Computed values

According to r²SCAN+rVV10, C$_{12}$H$_{10}$O$_{4}$S$_{2}$ (P$\bar{1}$, #2) has an average volume of carbon atoms by Bader partitioning of 9.3 Å3, an average volume of hydrogen atoms by Bader partitioning of 6.0 Å3, an average volume of oxygen atoms by Bader partitioning of 16.0 Å3 and an average volume of sulfur atoms by Bader partitioning of 23.3 Å3.
At the r²SCAN level, Ca2LaS3 (Immm) shows an average volume of calcium atoms by Bader partitioning of 13.6 Å3, an average volume of lanthanum atoms by Bader partitioning of 22.1 Å3 and an average volume of sulfur atoms by Bader partitioning of 31.4 Å3.
According to r²SCAN+rVV10, Mn2VS6 (C2/m) has an average volume of manganese atoms by Bader partitioning of 8.7 Å3, an average volume of vanadium atoms by Bader partitioning of 8.7 Å3 and an average volume of sulfur atoms by Bader partitioning of 22.9 Å3.
At the r²SCAN+rVV10 level, C12H20N4O2 (P-1) shows an average volume of carbon atoms by Bader partitioning of 8.0 Å3, an average volume of hydrogen atoms by Bader partitioning of 6.0 Å3, an average volume of oxygen atoms by Bader partitioning of 14.8 Å3 and an average volume of nitrogen atoms by Bader partitioning of 13.5 Å3.
At the r²SCAN level, Chevrel-phase PrMo$_{6}$S$_{8}$ shows an average volume of praseodymium atoms by Bader partitioning of 20.1 Å3, an average volume of molybdenum atoms by Bader partitioning of 13.3 Å3 and an average volume of sulfur atoms by Bader partitioning of 22.6 Å3.
At the r²SCAN+U level, Zn$_{2}$MnTaO$_{6}$ (P1, #1) shows an average volume of zinc atoms by Bader partitioning of 9.4 Å3, an average volume of manganese atoms by Bader partitioning of 8.0 Å3, an average volume of tantalum atoms by Bader partitioning of 9.0 Å3 and an average volume of oxygen atoms by Bader partitioning of 12.0 Å3.
According to r²SCAN+rVV10, LaAg2Cl5 (C2/c) has an average volume of silver atoms by Bader partitioning of 19.7 Å3, an average volume of lanthanum atoms by Bader partitioning of 20.8 Å3 and an average volume of chlorine atoms by Bader partitioning of 30.3 Å3.
According to r²SCAN, La2AuAl2 (C2/m) has an average volume of lanthanum atoms by Bader partitioning of 25.4 Å3, an average volume of gold atoms by Bader partitioning of 32.9 Å3 and an average volume of aluminum atoms by Bader partitioning of 22.4 Å3.